Simulation summary

At the r²SCAN level, Ca2PH (space group R-3m) shows a mass per unit volume of 2.11 g/cm3, an energy relative to the most stable decomposition products of 149 meV/atom and a crystal binding energy relative to isolated atoms of 3.44 eV per atom.

According to PBEsol, Ba2IrInO6 (space group C2/m) has a mass per unit volume of 8.169 g/cm3, an average nearest-neighbor distance of 2.141 Å, a lattice parameter a of 10.04 Å, a cell length b of 5.788 Å, a unit-cell edge length c of 5.817 Å and an angle between the a and c axes of the conventional cell of 125.4 degrees.

At the r2SCAN+U level, Zn3Mo2O8(TeO3) (space group C2/m) shows a mass per unit volume of 5.40 g/cm3 and an energy relative to the most stable decomposition products of 13 meV/atom.

According to r2SCAN+U, CrSrKO4 (space group Pnma, no. 62) (remark: elastically unstable) has a mass per unit volume of 3.79 g/cm3.

According to r²SCAN, CoTi2WN5 (space group Cmc21) has a mass per unit volume of 6.73 g/cm3, a crystal binding energy relative to isolated atoms of 5.90 eV per atom and an electronic DOS g(EF) of 0.26 per eV per atom.

At the r2SCAN+rVV10 level, 33.3Ta2O5·66.7ZrO2 glass (remark: a learned potential made the glass) shows a mass density ρm of 6.939 g/cm3, a Young modulus of 115.677 GPa, a mean cation coordination number of 6.240, a mean bond length ⟨d⟩ of 2.063 Å and an energy of formation from the elements of -3.329 eV per atom.

At the r²SCAN level, Mo3Hf13N16 (space group Cmmm, no. 65) shows a mass per unit volume of 11.55 g/cm3, an energy relative to the most stable decomposition products of 114 meV/atom, a crystal binding energy relative to isolated atoms of 7.11 eV per atom and an electronic DOS g(EF) of 0.16 per eV per atom.

At the r²SCAN level, Ba3As2P (space group P-62m, no. 189) shows a mass per unit volume of 4.64 g/cm3, an energy relative to the most stable decomposition products of 2 meV/atom and a crystal binding energy relative to isolated atoms of 3.82 eV per atom.

According to PBEsol, VSc15C8 (space group P3m1, no. 156) has a mass per unit volume of 3.34 g/cm3, an energy relative to the most stable decomposition products of 63 meV/atom and an electronic DOS g(EF) of 0.86 per eV per atom.

According to r2SCAN+rVV10, 74ZnO·15HfO2·11SnO2 glass (remark: a learned potential made the glass) has a dens. of 6.60 g/cm3.

According to r²SCAN, PoO2 (space group Fm-3m, no. 225) has a mass per unit volume of 9.85 g/cm3 and a crystal binding energy relative to isolated atoms of 3.60 eV per atom. As measured, it has a density of 8.9 g/cm³.

At the PBEsol level, In3Al2GaN6 (space group C2/m) shows a mass per unit volume of 7.206 g/cm3, an average nearest-neighbor distance of 2.141 Å, a lattice parameter a of 5.364 Å, a cell length b of 9.286 Å, a unit-cell edge length c of 5.414 Å and an angle between the a and c axes of the conventional cell of 109.3 degrees.

At the r²SCAN level, Ta2TiW3Mo10 (space group Pmmm) shows a mass per unit volume of 12.53 g/cm3, an average nearest-neighbor distance of 2.736 Å, a lattice parameter a of 6.337 Å, a cell length b of 6.338 Å, a unit-cell edge length c of 6.338 Å and a mean interatomic distance between tungsten and its 8 nearest neighbouring atoms of 2.739 Å.

According to r²SCAN, Co8Al (space group I4/mmm) has a mass per unit volume of 8.30 g/cm3, a crystal binding energy relative to isolated atoms of 4.67 eV per atom and an electronic DOS g(EF) of 0.57 per eV per atom.

According to r²SCAN, non-crystalline Ni55Ta20Al10Si15 (remark: a learned potential made the glass) has a mass density ρm of 9.948 g/cm3 and an energy of formation from the elements of -0.350 eV per atom.

According to r²SCAN, zinc-blende BP has a mass per unit volume of 2.98 g/cm3, an energy relative to the most stable decomposition products of -292 meV/atom and a crystal binding energy relative to isolated atoms of 5.26 eV per atom. In experiments on it, the density is 2.966 g/cm³ (diamond-like) and the cohesive energy is 5.04 eV per atom (heats of formation).

At the r²SCAN level, MgSr2GeP3 (space group P21/c, no. 14) (no spin) shows a mass per unit volume of 3.51 g/cm3 and a crystal binding energy relative to isolated atoms of 3.77 eV per atom.

According to r²SCAN, ordered Ta0.25Nb0.75Cr2 (space group P-4m2, no. 115) has a mass per unit volume of 8.873 g/cm3, an average nearest-neighbor distance of 2.574 Å, a lattice parameter a of 4.872 Å, a unit-cell edge length c of 6.905 Å, a mean interatomic distance between tantalum and its 16 nearest neighbouring atoms of 2.888 Å and a mean interatomic distance between niobium and its 16 nearest neighbouring atoms of 2.891 Å.

At the vdW-DF-cx level, InSbTe4 (space group C2/m, no. 12) shows a mass per unit volume of 6.80 g/cm3 and an electronic DOS g(EF) of 0.61 per eV per atom.

According to r2SCAN+rVV10, Bi4Ba8O17 (space group Cm, no. 8) has a mass per unit volume of 7.13 g/cm3, an energy relative to the most stable decomposition products of 11 meV/atom and a crystal binding energy relative to isolated atoms of 4.89 eV per atom.

According to r²SCAN, MnMgGe (space group P4/nmm, no. 129) has a mass per unit volume of 4.79 g/cm3, an energy relative to the most stable decomposition products of -36 meV/atom, a crystal binding energy relative to isolated atoms of 3.24 eV per atom and an electronic DOS g(EF) of 0.29 per eV per atom.

According to r²SCAN, SiB4O8 (space group Pba2, no. 32) has a mass per unit volume of 3.15 g/cm3, an energy relative to the most stable decomposition products of 56 meV/atom and a crystal binding energy relative to isolated atoms of 6.61 eV per atom.

At the r2SCAN+rVV10 level, Mg2CdS3 (space group Cmc21) shows a mass per unit volume of 3.07 g/cm3, an energy relative to the most stable decomposition products of 31 meV/atom and a crystal binding energy relative to isolated atoms of 3.72 eV per atom.

According to r2SCAN+U, MnPtTeO6 (space group P-31c) has a mass per unit volume of 7.38 g/cm3 and an energy relative to the most stable decomposition products of -14 meV/atom.

At the r²SCAN level, Ti3Pt3Ge2Pb (space group I-4m2, no. 119) shows a mass per unit volume of 10.74 g/cm3, an average nearest-neighbor distance of 2.595 Å, a lattice parameter a of 4.284 Å, a unit-cell edge length c of 18.22 Å and an average nearest-neighbor distance at the 4-coordinate Pb site of 2.720 Å.

According to r²SCAN, MoRu3 (space group P63/mmc) has a mass per unit volume of 11.86 g/cm3, an energy relative to the most stable decomposition products of -20 meV/atom, a crystal binding energy relative to isolated atoms of 6.18 eV per atom and an electronic DOS g(EF) of 0.98 per eV per atom.

According to r²SCAN, Sc3MgRu (space group Pmma) has a mass per unit volume of 4.03 g/cm3.

At the r2SCAN+U level, Ni11V6O26 (space group P-1) shows a mass per unit volume of 5.03 g/cm3 and an energy relative to the most stable decomposition products of 34 meV/atom.

According to r2SCAN+rVV10, amorphous Si55Al45 oxynitride with 38% N (remark: a learned potential made the glass) has a dens. of 2.93 g/cm3.

At the r²SCAN level, ZrSrBaO4 (space group Cmcm, no. 63) shows a mass per unit volume of 5.63 g/cm3, an energy relative to the most stable decomposition products of 33 meV/atom and a crystal binding energy relative to isolated atoms of 6.37 eV per atom.

At the r²SCAN level, VCa2N3 (space group C2/c, no. 15) shows a mass per unit volume of 3.43 g/cm3, an energy relative to the most stable decomposition products of -144 meV/atom and a crystal binding energy relative to isolated atoms of 5.28 eV per atom.

According to r2SCAN+U, Mn2NiLi5O8 (space group C2/m, no. 12) has a mass per unit volume of 4.17 g/cm3 and an energy relative to the most stable decomposition products of 34 meV/atom.